According to r²SCAN+rVV10, RbSm$_2$CuSe$_4$ (rubidium samarium copper selenide) in Cmcm has a phonon contribution to the Helmholtz free energy (T = 50 K) of 21 meV atom⁻¹, a phonon contribution to the Helmholtz free energy (T = 100 K) of 15 meV atom⁻¹, a phonon contribution to the Helmholtz free energy (T = 200 K) of -10 meV atom⁻¹, a phonon contribution to the Helmholtz free energy (T = 298 K) of -48 meV atom⁻¹, a phonon contribution to the Helmholtz free energy (T = 600 K) of -206 meV atom⁻¹ and a phonon contribution to the Helmholtz free energy (T = 1000 K) of -476 meV atom⁻¹.
According to r²SCAN with HSE06 band edges, Mg on La's site in La2MgGeO6 in R-3 (remark: further charges may be stable) has a (+1/−1) level relative to the valence band maximum of 0.97 eV and a (+1/−1) level's depth below the conduction band minimum of 5.02 eV.